First-principles data

Cs₆Au₂ICl₂ in C2/m / r2SCAN+rVV10 / hull distance 82 meV per atom / crystal binding energy relative to isolated atoms 2.71 eV per atom / ρ_calc 4.18 g/cm3 / E_form (SOC) -1.194 eV per atom
AgCoCl₄ in P2/c / r2SCAN+U+rVV10 / hull distance 16 meV per atom / ρ_calc 3.83 g/cm3
AgCuAl₂S₄ in I4̄2m / r²SCAN / hull distance 39 meV per atom / crystal binding energy relative to isolated atoms 4.12 eV per atom / ρ_calc 3.73 g/cm3
CeEuCoH6 in F-43m / r²SCAN / hull distance 17 meV per atom / crystal binding energy relative to isolated atoms 3.34 eV per atom / ρ_calc 6.25 g/cm3
(NH4)2NaInF6 in Fm-3m / r²SCAN / hull distance 7 meV per atom / crystal binding energy relative to isolated atoms 3.65 eV per atom / ρ_calc 3.04 g/cm3
α-nickel molybdate / r2SCAN+U / hull distance 0.0 meV per atom / ρ_calc 4.92 g/cm3
Na₃PaNp₂Se₆ in C2/m / r2SCAN+rVV10 / hull distance 17 meV per atom / crystal binding energy relative to isolated atoms 4.67 eV per atom / ρ_calc 6.58 g/cm3 / E_form (SOC) -1.614 eV per atom
K(HF)₂(AsF₆) in C2/m / r²SCAN / hull distance 31 meV per atom / crystal binding energy relative to isolated atoms 3.57 eV per atom / ρ_calc 2.71 g/cm3
C₁₂H₁₂F₄O₈Zn in P1̄ / r2SCAN+rVV10 / hull distance 269 meV per atom / crystal binding energy relative to isolated atoms 4.76 eV per atom / ρ_calc 2.00 g/cm3
C₁₄H₁₂N₂NiO₂ in P2₁/c / r2SCAN+rVV10 / hull distance 174 meV per atom / crystal binding energy relative to isolated atoms 5.19 eV per atom / ρ_calc 1.75 g/cm3
Mg₂CdBr₆ in P3̄1m / r2SCAN+rVV10 / hull distance 5 meV per atom / crystal binding energy relative to isolated atoms 3.02 eV per atom / ρ_calc 4.33 g/cm3
TlCrP₂Se₇ in C2 / r2SCAN+rVV10 / hull distance 11 meV per atom / crystal binding energy relative to isolated atoms 3.26 eV per atom / ρ_calc 4.96 g/cm3 / E_form (SOC) -0.322 eV per atom
SrSnN₂ in I4̄2d / r²SCAN / hull distance 0.0 meV per atom / crystal binding energy relative to isolated atoms 4.15 eV per atom / ρ_calc 5.72 g/cm3 / E_form (SOC) -0.487 eV per atom
GaPaV₂O₈ in Cmmm / r²SCAN / hull distance 105 meV per atom / crystal binding energy relative to isolated atoms 6.21 eV per atom / ρ_calc 6.57 g/cm3 / E_form (SOC) -2.781 eV per atom
Rb₃Ge₂I₇ in I4/mmm / r2SCAN+rVV10 / hull distance 31 meV per atom / crystal binding energy relative to isolated atoms 2.73 eV per atom / ρ_calc 4.24 g/cm3 / E_form (SOC) -0.983 eV per atom
LiCaLaS₃ in Pnma / r²SCAN / hull distance 49 meV per atom / crystal binding energy relative to isolated atoms 4.95 eV per atom / ρ_calc 3.57 g/cm3